## hexagonal Os4Pt (space group P63/mmc)
r2SCAN meta-GGA results
total magnetic moment: 0.00 μB per formula unit

## tetragonal NaAlVO4 (space group I-4)
HSEsol results
remark: another spin order may be lower
net magnetic moment: 1.00 μB per formula unit

## monoclinic CoNiCu10 (space group C2/m)
mBEEF results
remark: another spin order may be lower
magnetic moment: 1.94 μB per formula unit

## tetragonal MnIr4 (space group I4/m)
HSE06 hybrid DFT results
remark: not the ground state
magnetic moment: 3.75 μB/formula unit

## monoclinic Cu16Se3S5 (space group P2)
r2SCAN meta-GGA results
net magnetic moment per f.u.: 0.00 μB

## monoclinic Zn2Ge2SbP3 (space group C2)
r2SCAN+rVV10 results
net magnetic moment: 0.00 μB per formula unit

## monoclinic Ca2PbSnTeSe3 (space group Cm)
r2SCAN+rVV10 results
net moment: 0.00 μB/formula unit

## YAuRu2O6 (space group Cm)
r2SCAN meta-GGA results
magnetic moment: 0.9 μB per formula unit

## Li2CoMn3O8 (space group R3m)
DFT (PBEsol) results
net magnetic moment: 5.95 μB/formula unit

## monoclinic MnCdCl2 (space group C2/m)
DFT (PBEsol) results
magnetic moment: 0.00 μB/formula unit

## monoclinic Sr2PdNpO6 (space group C2/m)
r2SCAN meta-GGA results
magnetic moment: 0.00 μB per formula unit

## rhombohedral RbPaBr6 (space group R-3m)
vdW-DF-cx results
total spin moment per formula unit: 0.00 μB

## RbKTcF6 (space group P-31c)
r2SCAN meta-GGA results
magnetic moment per formula unit: 3.00 μB

## hexagonal KMo3Se3 (space group P63/m)
r2SCAN meta-GGA results
magnetic moment: 0.00 μB/formula unit

## hexagonal iron telluride
WC results
remark: other calculations of this phase find no net moment
net magnetic moment: 1.73 μB per formula unit

## tetragonal K2NiO2 (space group I4/mmm)
LDA+U results
remark: other calculations of this phase find no net moment
total magnetic moment per formula unit: 2.0 μB

## trigonal V2Mn3Ge (space group P-3m1)
r2SCAN meta-GGA results
magnetic moment per formula unit: 5.01 μB

## monoclinic Ti6ZnAl3 (space group P21/m)
r2SCAN meta-GGA results
net magnetic moment: 0.00 μB/formula unit

## TaAu5 (space group P4/mmm)
r2SCAN meta-GGA results
total magnetic moment: 0.00 μB per formula unit

## L10 NiFe (space group P4/mmm)
DFT (PBE) results
magnetic moment: 3.27 μB per formula unit

## cubic TiIrCo4 (space group F-43m)
rev-vdW-DF2 results
net moment per formula unit: 5.90 μB

## trigonal Au4PCl (space group P3)
r2SCAN+rVV10 results
total spin moment: 0.00 μB per formula unit

## MnAu3Pb2Sn2 (space group P-3m1)
r2SCAN meta-GGA results
total spin moment: 4.02 μB per formula unit

## monoclinic manganese phosphorus trisulfide (MnPS3) (space group C2/m)
DFT-LDA results
total spin moment: 0.00 μB/formula unit

## hexagonal PaNiP (space group P63/mmc)
r2SCAN meta-GGA results
magnetic moment: 0.00 μB/formula unit

## hexagonal LaMgIn (space group P-62m)
r2SCAN meta-GGA results
total spin moment per formula unit: 0.00 μB

## orthorhombic PdCuZn (space group Cmcm)
r2SCAN meta-GGA results
total spin moment: 0.00 μB per formula unit

## rhombohedral NaTaN2 (space group R-3m)
r2SCAN meta-GGA results
total spin moment per formula unit: 0.00 μB

## monoclinic LiAuI4 (space group P21/c)
r2SCAN+rVV10 results
magnetic moment per formula unit: 0.00 μB

## LiLu15Ti7WO40 (space group P1)
r2SCAN meta-GGA results
magnetic moment: 0.00 μB/formula unit

## brookite (titanium dioxide)
HSE06 hybrid DFT results
magnetic moment per formula unit: 0.00 μB

## LiLaVO4 (space group P4/nmm)
r2SCAN meta-GGA results
total magnetic moment: 0.00 μB per formula unit